[band alignment in G0W0 (on r²SCAN's bands)] Ba2Ge5N8 (space group Pmn21), (010) surface, against: water (remark: about 1.1 eV less on a face of like energy): E_CBM − E(H⁺/H₂) at pH 7 (G0W0, vacuum energy scale) = 2.72 eV